compound	symmetry	case	theory	remark	result
orthorhombic GeSi2	Cmcm, #63	-	OFR2	-	DOS within ~0.2 eV of E_F 0.423 states/eV per atom
orthorhombic CoSmC2	Amm2, #38	-	DFT (r2SCAN)	-	elastic constant C11 231 GPa; elastic constant C12 87.2 GPa; elastic constant C13 105 GPa; elastic constant C22 373 GPa; elastic constant C23 157 GPa; elastic constant C33 314 GPa
rock salt strontium sulfide	-	sulfur monovacancy	DD-RSH-CAM	further charges may be stable	ε(2+/+) − E_v 2.11 eV; E_c − ε(2+/+) 2.16 eV; ε(+/0) − E_v 3.38 eV; E_c − ε(+/0) 0.89 eV
YNi2PaO6	P21/c	-	r2SCAN+U	-	conduction-band density-of-states effective mass 8.9 m_e; electron effective density of states (Nc) at 300 K 6.7e+20 cm^-3; energy of the next same-spin conduction band above the lowest conduction band 0.02 eV; hole effective mass m_p* 4.8 m_e; m_dh* 6.0 m_e; effective density of states for holes at T = 300 K 3.7e+20 cm^-3
monoclinic GdOHS	P2_1/m, #11	-	DFT (r2SCAN)	-	distance to the convex hull 0.0 meV per atom; cohesive energy per atom 5.26 eV per atom; mass density 5.32 g/cm^3
trigonal NiTlAtO6	P312, #149	-	hybrid DFT (HSE06)	-	max abs(m) in Ni atomic spheres 1.70 μ_B
8H-silicon carbide	-	carbon monovacancy, Wyckoff position 2b at (1/3, 2/3, 0.22)	r2SCAN with HSE06 band edges	-	E_c − ε(2+/+) 0.98 eV; ε(+/0) − E_v 1.91 eV; E_c − ε(+/0) 0.75 eV
Zr3Zn	Pm-3n	-	DFT (r2SCAN)	-	ε′(633 nm) -12; dielectric loss factor ε″ at 633 nm wavelength 25
orthorhombic Ni3Tm2Si5	Ibam, #72	-	DFT (r2SCAN)	-	N_5d(E_F) of Tm in states/(eV·Tm atom) 0.28; N_3d(E_F) of Ni in states/(eV·Ni atom) 0.25; N_3p(E_F) of Si in states/(eV·Si atom) 0.17
Hf4CuSi4 on Ga2AsP(110)	-	-	DFT (r2SCAN)	-	interfacial energy γ 0.79 J m-2
tetragonal Pt9CrNb2	P4/mmm, #123	-	DFT (r2SCAN)	-	N(E_F) 0.28 per eV per atom
monoclinic TiTeSe4	C2/m, #12	-	r2SCAN with spin–orbit coupling	-	spin-splitting energy ΔE (VB) 0.00 meV; linear-in-k valence-band spin-splitting parameter 0.00 eV Å; energy separation of the spin-split conduction bands 0.00 meV; spin-splitting parameter α of the conduction band 0.00 eV Å
cubic PdLa3Ba	Pm-3m, #221	-	PET-OMAD-S (machine-learned potential)	-	formation energy from the elements -0.09 eV per atom
tetragonal AlAu2Mg	P4/mmm, #123	-	DFT (r2SCAN)	-	nearest-neighbour Au–Al distance 2.72 Å; nearest-neighbour Mg–Au distance 2.88 Å
Zn6InGa8	R-3	-	DFT (r2SCAN)	-	nearest-neighbour Zn–Ga distance 2.61 Å; nearest-neighbour In–Ga distance 2.93 Å
monoclinic Al3Ta4Sc2C3	C2/c, #15	-	DFT (r2SCAN)	-	Sc-site V_zz 2.87 ×10²¹ V/m²; (V_xx − V_yy)/V_zz at the Sc site 0.30; magnitude of the Sc quadrupole coupling constant 15.3 MHz; highest nuclear quadrupole resonance frequency of scandium 3.25 MHz
triclinic Ag3Br2Cl2	P-1, #2	-	r2SCAN+rVV10	-	imaginary dielectric function ε_2 (interband only) at 0.5 eV 22; imaginary dielectric function ε_2 (interband only) at 0.75 eV 24; imaginary dielectric function ε_2 (interband only) at 1 eV 6.6; imaginary dielectric function ε_2 (interband only) at 1.25 eV 0.98; imaginary dielectric function ε_2 (interband only) at 1.5 eV 0.83; imaginary dielectric function ε_2 (interband only) at 2 eV 0.25
weberite-type Na2Te2O7	-	-	hybrid DFT (HSE06)	-	computed bandgap 2.69 eV
BaZr2S4	Cmcm	-	DFT (r2SCAN)	-	formation energy from the elements -1.99 eV per atom
β-gallium oxide	-	oxygen-site nitrogen neighboring an oxygen monovacancy	PBE0	-	ε(3+/2+) − E_v 1.41 eV; ε(2+/+) − E_v 1.82 eV; ε(+/−) − E_v 3.58 eV
rhombohedral Fe6MoTi2	R-3m, #166	-	DFT (PBEsol)	the magnetic order is undecided	net magnetic moment μ 0.00 μB/atom
monoclinic ordered GaGeTe0.75S0.25	Pm, #6	-	rev-vdW-DF2	-	cell volume per atom 27.0 Å^3/atom
LaNi3	R-3m	-	DFT (r2SCAN)	-	mean Bader atomic volume of lanthanum 22.4 Å3; mean Bader atomic volume of nickel 15.4 Å3
K3InU3S8	R-3m	-	r2SCAN+rVV10	-	saturation magnetization 0.22 T; spin polarization at E_F 79 %